| Crystal | Space group | System | Functional | Remark | Result |
|---|---|---|---|---|---|
| barium tetrahydroaluminate | #166 | - | DFT-r2SCAN | - | V/N 13 Å^3/atom |
| lithium arsenide | #194 | hole transport | r2SCAN + spin-orbit coupling | The undoped crystal's own electrons and holes change the coefficient by 10 μV/K or more up to 10¹⁸ per cm³ at 900 K, and the second set's often at heavier doping and lower temperature too. Those values hang on the gap, and on giving electrons and holes the same relaxation time. r2SCAN usually makes a gap too narrow. HSE06 gives these bands a gap of 1.08 eV | maximum power factor per unit relaxation time (PF/τ) at room temperature 7.5 ×10¹⁰ W/(m K² s); maximum power factor per unit relaxation time (PF/τ) at 600 K 24 ×10¹⁰ W/(m K² s); maximum power factor per unit relaxation time (PF/τ) at 900 K 46 ×10¹⁰ W/(m K² s) |
| LaNbF7 | #14 | - | r2SCAN+rVV10 | - | density ρ 5.09 g/cm3; cohesive energy (E_coh) 5.67 eV/atom |
| VPd3 | Pm-3m | (111) surface, ending in VPd3 over VPd3 | DFT-r2SCAN | - | atom-projected moment m of the V atoms closest to the surface 2.14 μB |
| Cu6ScO8 | #225 | - | r2SCAN+U with the gap of HSE06, with independent particles | - | imaginary part of the film's refractive index at 193 nm 0.59; thin-film refractive index (n) at λ = 193 nm 1.86 |
| B-type terbium disilicate | - | - | r2SCAN shifted to the HSE06 gap | - | refractive index at 589 nm at 33° to the c axis 1.78; refractive index n at 18° from [010] (λ = 589 nm) 1.79; index of refraction at 589 nm along a principal axis tilted 38° from a 1.81 |
| a-Ni40Pd40P20 | - | - | DFT-r2SCAN | a learned potential made the glass; not converged | thermoelectric power at room temperature 1.4 uV/K |
| Mg2Ti3O8 | P63mc | neutral Ti vacancy, Ti-rich | DFT-r2SCAN | - | ΔEf 12.9 eV |
| Mn3CrS8 | #166 | - | r2SCAN+rVV10 | - | computed energy gap 0.0 eV |
| Y6RhIr5 | #65 | - | DFT-r2SCAN | - | V/N 20 Å^3/atom |
| silver phosphate | #121 | - | r2SCAN + spin-orbit coupling | The undoped crystal's own electrons and holes change the coefficient by 10 μV/K or more up to 10¹⁹ per cm³ at 600 K and up to 10²⁰ at 900 K, and the second set's often at heavier doping and lower temperature too. Those values, of which some even have their sign reversed, hang on the gap, and on giving electrons and holes the same relaxation time. r2SCAN usually makes a gap too narrow. HSE06 gives these bands a gap of 1.64 eV | undoped electrical conductivity over relaxation time along the a axis at room temperature 0.00089 ×10¹⁸ per Ω m s; undoped electrical conductivity over relaxation time along the a axis at 600 K 0.15 ×10¹⁸ per Ω m s; undoped electrical conductivity over relaxation time along the a axis at 900 K 1.0 ×10¹⁸ per Ω m s; intrinsic σ/τ along c at room temperature 0.00068 ×10¹⁸ per Ω m s; intrinsic σ/τ along c at 600 K 0.11 ×10¹⁸ per Ω m s; intrinsic σ/τ along c at 900 K 0.78 ×10¹⁸ per Ω m s |
| orthorhombic cobalt diselenide | #58 | - | DFT-r2SCAN | - | rms vibrational amplitude of cobalt along a single axis at T = 298 K 0.071 Å; rms vibrational amplitude of selenium along a single axis at T = 298 K 0.072 Å |